First-principles data

formula, symmetry, case, method, MLIP-BTE ⟨κ_lat⟩ at 300 K [W/(m·K)], MLIP-BTE lattice thermal conductivity κL in the best-conducting direction at 300 K [W/(m·K)], "lattice thermal conductivity along the least conductive direction at 300 K (BTE, machine-learned potential) [W/(m·K)]", anisotropy factor κ_lat(max)/κ_lat(min) at T = 300 K from the BTE with MLIP force constants, orientation-averaged phonon thermal conductivity at 300 K excluding phonon-isotope scattering (BTE with MLIP force constants) [W/(m·K)], average phonon linewidth as a percentage of frequency at 300 K from a BTE calculation with a machine learning potential (MLP) [%], measured
Al1 Cd1 Cs1 Hg1 Te4, P3_1, temperature: 300, "Boltzmann equation in PET-MAD, on a structure that the potential relaxed and DFT didn't", 0.32, 0.33, 0.32, 1.04, 0.32, 6.30, -
silver gallium sulfide, I-42d, temperature: 300, "Boltzmann equation in PET-MAD, on a structure that the potential relaxed and DFT didn't", 0.87, 0.88, 0.86, 1.03, 0.88, 4.06, "thermal conductivity 0.015 W/(cm K), or 1.5 W/(m K) (chalcopyrite)"
Sc1 Se3 Y1, Pnma, temperature: 300, "Boltzmann equation in PET-MAD, on a structure that the potential relaxed and DFT didn't", 1.69, 1.77, 1.63, 1.09, 1.70, 2.52, -